First-principles data

RbYVBr₆ (P-31c, trigonal) by r²SCAN+U+rVV10 -> in-plane electron effective mass m*_ab 7.9 m₀, electron effective mass m_e* along the c direction 30 m₀
KSi2P3 (C2/c) by r2SCAN meta-GGA -> CBM effective mass 0.35 m₀
AgPuO(PO₄) (C2/c, monoclinic) by r2SCAN meta-GGA -> CBM effective mass 6.60 m₀
Be6P3N (P1) by diffusion Monte Carlo on cohesion (with LDA's fixed nodes) -> DMC cohesive energy 3.97 eV atom⁻¹
NbSn₂ (Fddd, orthorhombic) by r2SCAN meta-GGA -> elastic stiffness constant C11 165 GPa, elastic stiffness constant C12 79.4 GPa, elastic stiffness constant C13 59.5 GPa, elastic stiffness constant C22 179 GPa, elastic stiffness constant C23 65.8 GPa, elastic stiffness constant C33 184 GPa
Hf4Fe2Sn5 (P2/m) by r2SCAN meta-GGA -> bandgap calculated with spin–orbit coupling (SOC) 0.00 eV
Mg3Sc2Au2Zn (P-4m2) by SevenNet-l3i5 (machine-learned potential) -> C44 34.77 GPa, Poisson's ratio (Voigt–Reuss–Hill average) 0.387, isotropic aggregate V_P 3.837 km s⁻¹, shear sound speed (polycrystalline) 1.649 km s⁻¹, elastic Debye temperature θ_D 207.9 K
Cs₃Sr₂PaTe₆ (C2/m, monoclinic) by r²SCAN+rVV10 -> number of 5p electrons per cesium atom in filled states 6.0, occupied Cs 5p band center relative to the valence band maximum -8.15 eV, number of 6d electrons per protactinium atom in filled states 2.8, number of 5f electrons per protactinium atom in filled states 1.7, occupied Pa 5f band center relative to the valence band maximum -0.49 eV, number of 5s electrons per tellurium atom in filled states 1.8